First-principles data

## ZrYSbO$_6$ (P-31c), 121Sb Mössbauer spectrum
r²SCAN results
chemical isomer shift of antimony with respect to InSb: 8.37 mm/s
antimony nuclear quadrupole coupling e²Qq: -1.18 mm/s
EFG tensor eigenvalue V$_{zz}$ for Sb: 2.69 ×10²¹ V/m²
asymmetry parameter of the electric field gradient at Sb: 0.00

## empressite (AgTe), using the r2SCAN-rVV10 relaxed structure
CAM-B3LYP results
calculated energy gap: 3.1 eV
lab value: band gap = 0.73 eV (orthorhombic)

## AgSb$_2$Te$_3$ (Immm)
r²SCAN+rVV10 results
Te 5s PDOS per atom integrated over occupied states: 1.9
E$_F$-referenced center of mass of the occupied Te 5s partial DOS: -11.88 eV
Te 5p PDOS per atom integrated over occupied states: 4.3
E$_F$-referenced center of mass of the occupied Te 5p partial DOS: -3.53 eV

## GeO (P2$_1$2$_1$2$_1$), H interstitial defect (H$_\text{i}$)
the study of a defect (r²SCAN, against HSE06's band edges) results
ΔE$_f$ of the defect at midgap under optimal growth conditions for its formation: 1.52 eV

## Np$_2$KTe$_6$ (Immm), +3% isotropic strain within the (001) plane
WC results
calculated energy gap: 0.0 eV

## Sn$_3$AlPt$_4$La$_2$ (P-4m2)
r²SCAN results
Al 3p PDOS per atom integrated over occupied states: 2.1
E$_F$-referenced center of mass of the occupied Al 3p partial DOS: -3.12 eV
Sn 5s PDOS per atom integrated over occupied states: 1.3
E$_F$-referenced center of mass of the occupied Sn 5s partial DOS: -8.06 eV
Sn 5p PDOS per atom integrated over occupied states: 2.7
E$_F$-referenced center of mass of the occupied Sn 5p partial DOS: -3.41 eV

## Ta3MoCo2Cu2 (P4mm)
EAM (force field) results
remark: doubtful: it relaxed to a cell whose proportions differ from the given one's by over 8%
B$_0$: 137 GPa

## Sr$_2$Sc$_2$B$_4$O$_{11}$ (P-1)
HSE results
clamped-ion dielectric permittivity ε(∞): 3.02
index of refraction (n): 1.74
birefringence Δn: 0.113
reflectance in the transparent region below the gap: 0.072
electronic polarizability: 21.2 Å³ per formula unit

## CoRhAs (Pnma)
r²SCAN results
EFG tensor eigenvalue V$_{zz}$ for As: -5.00 ×10²¹ V/m²
asymmetry parameter of the electric field gradient at As: 0.08
magnitude of the As quadrupole coupling constant: 37.6 MHz
highest NQR transition frequency for As: 18.8 MHz

## AgCuSr$_6$ (P-31c)
r²SCAN results
magnetic moment: 0.0 Bohr magnetons per atom

## PbNa$_5$O$_5$ (C2/m)
r²SCAN results
total spin magnetic moment with spin-orbit coupling: 1.00 μB per formula unit

## wurtz-kesterite SnCoLi$_2$S$_4$
r²SCAN results
square root of the per-axis mean-square displacement (MSD) of Li at 298 K: 0.145 Å
square root of the per-axis mean-square displacement (MSD) of Co at 298 K: 0.108 Å
square root of the per-axis mean-square displacement (MSD) of Sn at 298 K: 0.103 Å
square root of the per-axis mean-square displacement (MSD) of S at 298 K: 0.113 Å